B₂O₃-II was studied in GGA-PBE, where its cell volume (Z = 4) equals 153.4 Å³ and its volume per atom equals 7.670 Å³.

GaAl₂BC₃ (space group P6₃cm) was studied in r²SCAN, where its cell volume equals 488.9 Å³ and its number of atoms in the cell equals 42.

Within r2SCAN+rVV10, C₂N₂ (space group Pbca) is found to have a cell volume of 255.5 Å³ and a number of atoms in the cell of 16.

Within r²SCAN, NdZnSbO (space group P4/nmm) is found to have a cell volume of 166.3 Å³ and a number of formula units Z of 2.

Ba2InBi (space group Amm2) was studied in GGA-PBE, where its cell volume (Z = 2) equals 336.9 Å³ and its volume per atom equals 42.12 Å³.

Within r²SCAN, Ta₃Sn₂C₂ (space group R3̄m) is found to have a cell volume (hexagonal axes) of 324.2 Å³, a number of atoms in the cell of 21 and a volume per atom of 15.44 Å³.

Within HSE12, TaNi₃ (space group Pm3̄m) is found to have a cell volume of 48.02 Å³ and a number of atoms in the cell of 4.

Within PET-OMAD-S (machine-learned potential), YAlO3 (space group R-3c) is found to have a cell volume (hexagonal axes) of 301.9 Å³ and a number of atoms in the cell of 30.